With DFT (r2SCAN), we obtain for In<sub>2</sub>IrLa (space group Cmcm, #63) an elastic constant (C44) of 44.9 GPa, an elastic constant (C55) of 65.0 GPa and an elastic constant (C66) of 10.1 GPa.